DFT results

[r2SCAN meta-GGA] monoclinic UCs2O2F4 (C2/m, #12): convex hull distance ΔE_hull = 0.0 meV per atom, E_coh = 5.14 eV per atom, D_calc = 5.51 g/cm^3, heat of formation with spin-orbit effects included = -3.380 eV per atom
[r2SCAN+rVV10] FrK2H3 (P-3m1): convex hull distance ΔE_hull = 19 meV per atom, D_calc = 3.30 g/cm^3, heat of formation with spin-orbit effects included = -0.265 eV per atom
[r2SCAN meta-GGA] triclinic NaZnAsO4·2H2O (P-1, #2): convex hull distance ΔE_hull = 28 meV per atom, E_coh = 3.82 eV per atom, D_calc = 3.22 g/cm^3
[r2SCAN+rVV10] triclinic CdCON2H4Cl2 (P-1, #2): convex hull distance ΔE_hull = 11 meV per atom, E_coh = 3.86 eV per atom, D_calc = 2.88 g/cm^3
[r2SCAN+rVV10] Cs2RbAcCl6 (C2/m): convex hull distance ΔE_hull = 64 meV per atom, E_coh = 3.95 eV per atom, D_calc = 3.37 g/cm^3, heat of formation with spin-orbit effects included = -2.537 eV per atom
[r2SCAN+rVV10] Ba4TeSeS2 (P2/m): convex hull distance ΔE_hull = 29 meV per atom, E_coh = 4.86 eV per atom, D_calc = 4.73 g/cm^3, heat of formation with spin-orbit effects included = -2.322 eV per atom
[r2SCAN meta-GGA] monoclinic SnTiLi4O6 (C2, #5): convex hull distance ΔE_hull = 31 meV per atom, E_coh = 5.04 eV per atom, D_calc = 4.27 g/cm^3, heat of formation with spin-orbit effects included = -2.433 eV per atom
[r2SCAN meta-GGA] triclinic CaCu2P4O14 (P-1, #2): convex hull distance ΔE_hull = 84 meV per atom, E_coh = 5.04 eV per atom, D_calc = 3.24 g/cm^3
[r2SCAN+U] CaCoF5 (C2/m): convex hull distance ΔE_hull = 23 meV per atom, D_calc = 3.17 g/cm^3
[r2SCAN+U] orthorhombic Cr10BaO15 (Cmce, #64): convex hull distance ΔE_hull = 39 meV per atom, D_calc = 5.39 g/cm^3
[r2SCAN+rVV10] monoclinic Sn2PuTlBr8 (P2/m, #10): convex hull distance ΔE_hull = 77 meV per atom, E_coh = 3.23 eV per atom, D_calc = 5.11 g/cm^3, heat of formation with spin-orbit effects included = -1.128 eV per atom
[r2SCAN+U] MnPO4 (P-1): convex hull distance ΔE_hull = 40 meV per atom, D_calc = 3.37 g/cm^3 [observed: MnPO4 (purpurite, Pnma): density 3.4 g/cm³]
[r2SCAN+rVV10] NaTc12Br25 (P-1): convex hull distance ΔE_hull = 0.0 meV per atom, E_coh = 3.67 eV per atom, D_calc = 4.92 g/cm^3
[r2SCAN+U] orthorhombic PuSr2RbO5 (Immm, #71): convex hull distance ΔE_hull = 17 meV per atom, D_calc = 6.05 g/cm^3
[r2SCAN meta-GGA] monoclinic Er2NdLi3Se6 (C2/m, #12) (remark: 4f levels left out): convex hull distance ΔE_hull = 4 meV per atom, D_calc = 5.75 g/cm^3
[r2SCAN meta-GGA] tetragonal Mn2SrAs2 (I4/mmm, #139): convex hull distance ΔE_hull = 0.0 meV per atom, E_coh = 3.72 eV per atom, D_calc = 5.28 g/cm^3